Simulation summary

Within r2SCAN, Gd2WO6 (gadolinium tungsten oxide) (space group P2/c) is found to have an isochoric heat capacity (50 K) of 31.5 J/(mol K), an isochoric heat capacity (100 K) of 76.5 J/(mol K), an isochoric heat capacity (200 K) of 139.5 J/(mol K), an isochoric heat capacity (298 K) of 172.8 J/(mol K), an isochoric heat capacity (600 K) of 208.8 J/(mol K) and an isochoric heat capacity (1000 K) of 218.7 J/(mol K).
AcHS (space group P63/mmc) was studied in r2SCAN, where its isochoric heat capacity (50 K) equals 17.7 J/(mol K), its isochoric heat capacity (100 K) equals 34.5 J/(mol K), its isochoric heat capacity (200 K) equals 47.1 J/(mol K), its isochoric heat capacity (298 K) equals 54.0 J/(mol K), its isochoric heat capacity (600 K) equals 66.0 J/(mol K) and its isochoric heat capacity (1000 K) equals 71.1 J/(mol K).
Within r²SCAN+rVV10, CdSnSbP (space group I212121) is found to have an isochoric heat capacity (50 K) of 39.2 J/(mol K), an isochoric heat capacity (100 K) of 66.8 J/(mol K), an isochoric heat capacity (200 K) of 88.0 J/(mol K), an isochoric heat capacity (298 K) of 94.0 J/(mol K), an isochoric heat capacity (600 K) of 98.4 J/(mol K) and an isochoric heat capacity (1000 K) of 99.2 J/(mol K).
Within r²SCAN+U+rVV10, W2OF8 (space group P1) is found to have an isochoric heat capacity (50 K) of 57 J/(mol K), an isochoric heat capacity (100 K) of 117 J/(mol K), an isochoric heat capacity (200 K) of 184 J/(mol K), an isochoric heat capacity (298 K) of 219 J/(mol K), an isochoric heat capacity (600 K) of 256 J/(mol K) and an isochoric heat capacity (1000 K) of 267 J/(mol K).
Within r²SCAN+rVV10, Ca5GeSe6 (space group C2/m) is found to have an isochoric heat capacity (50 K) of 102 J/(mol K), an isochoric heat capacity (100 K) of 209 J/(mol K), an isochoric heat capacity (200 K) of 271 J/(mol K), an isochoric heat capacity (298 K) of 286 J/(mol K), an isochoric heat capacity (600 K) of 296 J/(mol K) and an isochoric heat capacity (1000 K) of 298 J/(mol K).
Within r2SCAN, olivine-type Mn2SiSe4 is found to have an isochoric heat capacity (50 K) of 60.2 J/(mol K), an isochoric heat capacity (100 K) of 114.1 J/(mol K), an isochoric heat capacity (200 K) of 150.5 J/(mol K), an isochoric heat capacity (298 K) of 162.4 J/(mol K), an isochoric heat capacity (600 K) of 171.5 J/(mol K) and an isochoric heat capacity (1000 K) of 173.6 J/(mol K).
Within r2SCAN, Cu2BeGeSe4 (space group I-42m) is found to have an isochoric heat capacity (50 K) of 58.4 J/(mol K), an isochoric heat capacity (100 K) of 118.4 J/(mol K), an isochoric heat capacity (200 K) of 167.2 J/(mol K), an isochoric heat capacity (298 K) of 183.2 J/(mol K), an isochoric heat capacity (600 K) of 195.2 J/(mol K) and an isochoric heat capacity (1000 K) of 197.6 J/(mol K).
PtN2Se2 (space group C2/m) was studied in r²SCAN+rVV10, where its isochoric heat capacity (50 K) equals 47.0 J/(mol K), its isochoric heat capacity (100 K) equals 83.5 J/(mol K), its isochoric heat capacity (200 K) equals 106.0 J/(mol K), its isochoric heat capacity (298 K) equals 111.5 J/(mol K), its isochoric heat capacity (600 K) equals 116.0 J/(mol K) and its isochoric heat capacity (1000 K) equals 119.5 J/(mol K).
Gd2MoO6 (gadolinium molybdenum oxide) (space group C2/c) was studied in r2SCAN, where its isochoric heat capacity (50 K) equals 32.4 J/(mol K), its isochoric heat capacity (100 K) equals 81.0 J/(mol K), its isochoric heat capacity (200 K) equals 142.2 J/(mol K), its isochoric heat capacity (298 K) equals 173.7 J/(mol K), its isochoric heat capacity (600 K) equals 207.9 J/(mol K) and its isochoric heat capacity (1000 K) equals 217.8 J/(mol K).
Within r2SCAN, WC-type MoN (space group P-6m2) is found to have an isochoric heat capacity (50 K) of 4.0 J/(mol K), an isochoric heat capacity (100 K) of 15.6 J/(mol K), an isochoric heat capacity (200 K) of 32.2 J/(mol K), an isochoric heat capacity (298 K) of 40.2 J/(mol K), an isochoric heat capacity (600 K) of 47.0 J/(mol K) and an isochoric heat capacity (1000 K) of 48.8 J/(mol K).
MnHf(AsO4)2 (space group I-4m2) was studied in r²SCAN+U, where its isochoric heat capacity (50 K) equals 31 J/(mol K), its isochoric heat capacity (100 K) equals 95 J/(mol K), its isochoric heat capacity (200 K) equals 176 J/(mol K), its isochoric heat capacity (298 K) equals 218 J/(mol K), its isochoric heat capacity (600 K) equals 271 J/(mol K) and its isochoric heat capacity (1000 K) equals 288 J/(mol K).
Within r2SCAN, NaAgF4 (space group I4/mcm) is found to have an isochoric heat capacity (50 K) of 30.6 J/(mol K), an isochoric heat capacity (100 K) of 71.4 J/(mol K), an isochoric heat capacity (200 K) of 111.6 J/(mol K), an isochoric heat capacity (298 K) of 128.4 J/(mol K), an isochoric heat capacity (600 K) of 143.4 J/(mol K) and an isochoric heat capacity (1000 K) of 147.0 J/(mol K).
Within r²SCAN+rVV10, PtSe2F (space group P-1) is found to have an isochoric heat capacity (50 K) of 27.6 J/(mol K), an isochoric heat capacity (100 K) of 60.4 J/(mol K), an isochoric heat capacity (200 K) of 84.8 J/(mol K), an isochoric heat capacity (298 K) of 92.0 J/(mol K), an isochoric heat capacity (600 K) of 97.6 J/(mol K) and an isochoric heat capacity (1000 K) of 99.2 J/(mol K).
CaTi(BO3)2 (space group R-3) was studied in r2SCAN, where its isochoric heat capacity (50 K) equals 15 J/(mol K), its isochoric heat capacity (100 K) equals 56 J/(mol K), its isochoric heat capacity (200 K) equals 119 J/(mol K), its isochoric heat capacity (298 K) equals 157 J/(mol K), its isochoric heat capacity (600 K) equals 211 J/(mol K) and its isochoric heat capacity (1000 K) equals 233 J/(mol K).
cubic CdO2 (space group Pa-3) was studied in r2SCAN, where its isochoric heat capacity (50 K) equals 13.5 J/(mol K), its isochoric heat capacity (100 K) equals 30.3 J/(mol K), its isochoric heat capacity (200 K) equals 51.3 J/(mol K), its isochoric heat capacity (298 K) equals 60.6 J/(mol K), its isochoric heat capacity (600 K) equals 70.2 J/(mol K) and its isochoric heat capacity (1000 K) equals 72.9 J/(mol K).
Within r²SCAN+U+rVV10, Cs2KCoCl6 (space group Immm) is found to have an isochoric heat capacity (50 K) of 117 J/(mol K), an isochoric heat capacity (100 K) of 184 J/(mol K), an isochoric heat capacity (200 K) of 227 J/(mol K), an isochoric heat capacity (298 K) of 239 J/(mol K), an isochoric heat capacity (600 K) of 247 J/(mol K) and an isochoric heat capacity (1000 K) of 248 J/(mol K).
BiCu2F6 (bismuth copper fluoride) (space group C2/m) was studied in r2SCAN, where its isochoric heat capacity (50 K) equals 60.3 J/(mol K), its isochoric heat capacity (100 K) equals 124.2 J/(mol K), its isochoric heat capacity (200 K) equals 184.5 J/(mol K), its isochoric heat capacity (298 K) equals 204.3 J/(mol K), its isochoric heat capacity (600 K) equals 218.7 J/(mol K) and its isochoric heat capacity (1000 K) equals 222.3 J/(mol K).
Within r2SCAN, CaAl2As2O7 (space group R32) is found to have an isochoric heat capacity (50 K) of 36 J/(mol K), an isochoric heat capacity (100 K) of 92 J/(mol K), an isochoric heat capacity (200 K) of 168 J/(mol K), an isochoric heat capacity (298 K) of 215 J/(mol K), an isochoric heat capacity (600 K) of 270 J/(mol K) and an isochoric heat capacity (1000 K) of 288 J/(mol K).
β-AgGaO2 was studied in r2SCAN, where its isochoric heat capacity (50 K) equals 26.0 J/(mol K), its isochoric heat capacity (100 K) equals 45.2 J/(mol K), its isochoric heat capacity (200 K) equals 68.4 J/(mol K), its isochoric heat capacity (298 K) equals 80.4 J/(mol K), its isochoric heat capacity (600 K) equals 93.6 J/(mol K) and its isochoric heat capacity (1000 K) equals 97.2 J/(mol K).
MgMnO2 (space group R-3m) was studied in r²SCAN+U, where its isochoric heat capacity (50 K) equals 6.0 J/(mol K), its isochoric heat capacity (100 K) equals 27.6 J/(mol K), its isochoric heat capacity (200 K) equals 63.6 J/(mol K), its isochoric heat capacity (298 K) equals 80.0 J/(mol K), its isochoric heat capacity (600 K) equals 94.0 J/(mol K) and its isochoric heat capacity (1000 K) equals 97.6 J/(mol K).
Sr6Te3Se2S (space group C2/m) was studied in r²SCAN+rVV10, where its isochoric heat capacity (50 K) equals 138 J/(mol K), its isochoric heat capacity (100 K) equals 238 J/(mol K), its isochoric heat capacity (200 K) equals 282 J/(mol K), its isochoric heat capacity (298 K) equals 292 J/(mol K), its isochoric heat capacity (600 K) equals 298 J/(mol K) and its isochoric heat capacity (1000 K) equals 299 J/(mol K).
Within r2SCAN, InGeIrO6 (space group P-31c) is found to have an isochoric heat capacity (50 K) of 21.6 J/(mol K), an isochoric heat capacity (100 K) of 61.2 J/(mol K), an isochoric heat capacity (200 K) of 126.0 J/(mol K), an isochoric heat capacity (298 K) of 164.7 J/(mol K), an isochoric heat capacity (600 K) of 206.1 J/(mol K) and an isochoric heat capacity (1000 K) of 217.8 J/(mol K).
Within r²SCAN+rVV10, LuOI (space group P4/nmm) is found to have an isochoric heat capacity (50 K) of 27.0 J/(mol K), an isochoric heat capacity (100 K) of 43.2 J/(mol K), an isochoric heat capacity (200 K) of 58.2 J/(mol K), an isochoric heat capacity (298 K) of 65.4 J/(mol K), an isochoric heat capacity (600 K) of 72.0 J/(mol K) and an isochoric heat capacity (1000 K) of 73.8 J/(mol K).
CdInAsS (space group R3m) was studied in r²SCAN+rVV10, where its isochoric heat capacity (50 K) equals 36.4 J/(mol K), its isochoric heat capacity (100 K) equals 64.4 J/(mol K), its isochoric heat capacity (200 K) equals 87.6 J/(mol K), its isochoric heat capacity (298 K) equals 94.0 J/(mol K), its isochoric heat capacity (600 K) equals 98.4 J/(mol K) and its isochoric heat capacity (1000 K) equals 99.2 J/(mol K).